DFT results

Within DD-RSH-CAM with spin-orbit coupling, ordered Hg₀.₂₅Cd₀.₇₅Se (P-43m) is found to have a calculated DD-RSH-CAM minimum direct gap minus fundamental gap of 0.00 eV. delafossite CuGaO₂ was studied in DD-RSH-CAM with spin-orbit coupling, where its calculated DD-RSH-CAM minimum direct gap minus fundamental gap equals 1.86 eV. Ca₂ScGaO₅ (Ima2) was studied in DD-RSH-CAM with spin-orbit coupling, where its calculated DD-RSH-CAM minimum direct gap minus fundamental gap equals 0.00 eV. Within DD-RSH-CAM with spin-orbit coupling, BaCdOTe (P6₃mc) is found to have a calculated DD-RSH-CAM minimum direct gap minus fundamental gap of 0.00 eV. RbLaSe₄ (P4/nbm) was studied in DD-RSH-CAM with spin-orbit coupling, where its calculated DD-RSH-CAM minimum direct gap minus fundamental gap equals 0.69 eV. Within DD-RSH-CAM with spin-orbit coupling, Sr2CdWO6 (P21/c) is found to have a calculated DD-RSH-CAM minimum direct gap minus fundamental gap of 0.07 eV. Ag2ZnSiTeSe3 (Cm) was studied in DD-RSH-CAM with spin-orbit coupling, where its calculated DD-RSH-CAM minimum direct gap minus fundamental gap equals 0.03 eV. NaYP2O7 (P21/m) was studied in DD-RSH-CAM with spin-orbit coupling, where its calculated DD-RSH-CAM minimum direct gap minus fundamental gap equals 0.00 eV.